Computed values

| crystal | space group | functional | remark | result |
|---|---|---|---|---|
| ordered Cs0.5Na0.5CdAs | No. 164 | PET-OMat-S+D3(BJ) (machine-learned potential) | doubtful: it relaxed to a cell whose proportions differ from the given one's by over 8% | volume of the unit cell (6 atoms) 164.6 Å³ |
| C6NH6Br3 | No. 11 | r²SCAN+D3(BJ) | - | unit cell volume 438.7 Å³; number of formula units Z 2; volume per atom 13.71 Å³ |
| rock salt lutetium monotelluride | No. 225 | r²SCAN | - | unit-cell volume (8 atoms) 219.5 Å³ |
| CdHfMoO6 | No. 149 | vdW-DF-C09 | - | volume of the unit cell (Z = 1) 113.0 Å³ |